DFT results

1. BaAgAuSiTe4 [C2, No. 5], free holes: HSE06 + spin-orbit coupling maximum power factor divided by relaxation time at 300 K 3.3 ×10¹⁰ W/(m K² s), maximum power factor divided by relaxation time at 600 K 8.6 ×10¹⁰ W/(m K² s), maximum power factor divided by relaxation time at 900 K 14 ×10¹⁰ W/(m K² s)
2. Rb3SiF7 [P4/mbm, No. 127]: r²SCAN ε_s 7
3. Hf6Ru5Rh [Immm, No. 71]: r²SCAN theoretical fundamental gap including spin–orbit effects 0.00 eV
4. CuInGa4Te8 [P-42m, No. 111]: r²SCAN+rVV10 valence-band hole effective mass within the ab plane 0.46 m0, hole effective mass along c 1.2 m0
5. CoNb2(P2O7)3 [P2_1/c, No. 14], (010) slab, outermost layer O, subsurface O, half a layer of O and O, from the bulk band edges: HSE surface ionization potential (IP) 9.0 eV
6. Sr3AcRhO6 [R-3c, No. 167]: r²SCAN conduction-band effective mass parallel to the ab plane 4.6 m0, electron effective mass m_e* along the c direction 2.8 m0
7. Ba2LaAl2P4 [C2/m, No. 12]: r²SCAN+rVV10 bulk elastic modulus 53 GPa
8. HfSiAs [P4/nmm, No. 129]: r²SCAN average interband dielectric loss factor ε″ over the 800–2500 nm band 16